At the HSE06+D3(BJ) level, rhombohedral HfAl$_{2}$N$_{2}$ (R-3m) shows a cell volume V (hexagonal axes) of 164.8 Å³ and a number of formula units Z of 3.

According to GGA-PBE, hexagonal Co$_{3}$LuGe$_{2}$ (P6/mmm) has a cell volume V of 86.16 Å³ and a number of atoms in the cell of 6.

According to r²SCAN+rVV10, cubic AlLa$_{3}$Br$_{3}$ (Pm-3m) has a cell volume V of 231.9 Å³ and a number of formula units Z of 1.

At the r2SCAN meta-GGA level, tetragonal ZnPt$_{3}$ (I4/mmm) shows a cell volume V (8 atoms) of 119.0 Å³.

According to GGA-PBEsol, rhombohedral Ga$_{2}$NiCo$_{4}$Cu (R-3m) has a cell volume V (hexagonal axes) of 264.3 Å³, a number of formula units Z of 3 and a volume per atom of 11.01 Å³.

According to PET-OMat-S (machine-learned potential), GaAl2BP4 (Pmm2) has a cell volume V of 146.6 Å³, a number of atoms in the cell of 8 and a volume per atom of 18.33 Å³.

According to PET-OMat-S (machine-learned potential), rhombohedral ordered Mg$_{0.4}$Cd$_{0.6}$S (R-3m) has a cell volume V (hexagonal axes, 30 atoms) of 590.3 Å³.

According to HSE06 hybrid DFT, tetragonal Al$_{6}$NiCo$_{3}$Ti$_{2}$ (I4mm) has a cell volume V of 307.5 Å³, a number of atoms in the cell of 24 and a volume per atom of 12.81 Å³.

At the r²SCAN+rVV10 level, SrHfSe3 (Cmcm) shows a cell volume V (20 atoms) of 508.0 Å³.

According to r2SCAN meta-GGA, monoclinic MgTeO$_{4}$ (P2/c) has a cell volume V (Z = 2) of 132.1 Å³.

According to r2SCAN meta-GGA, tetragonal Sr$_{2}$LiNS (P4/mmm) has a cell volume V (5 atoms) of 103.8 Å³ and a volume per atom of 20.76 Å³.

According to r2SCAN meta-GGA, arsenopyrite-type RuSbTe has a cell volume V of 267.6 Å³ and a number of formula units Z of 4.

According to PET-OMat-S (machine-learned potential), monoclinic Nb$_{4}$Ta$_{2}$CN$_{2}$ (C2) has a cell volume V of 249.5 Å³ and a number of formula units Z of 2.

According to HSE06 hybrid DFT, rhombohedral Zn$_{3}$HgCdTe$_{5}$ (R3m) has a cell volume V (hexagonal axes) of 944.8 Å³ and a number of atoms in the cell of 30.

According to r2SCAN meta-GGA, monoclinic BPO$_{4}$ (P2/c) has a cell volume V of 350.6 Å³ and a number of formula units Z of 6.

According to MACE-MPA-0 (machine-learned potential), tetragonal In$_{2}$Pt (I4/mcm) has a cell volume V of 251.8 Å³, a number of atoms in the cell of 12 and a volume per atom of 20.98 Å³.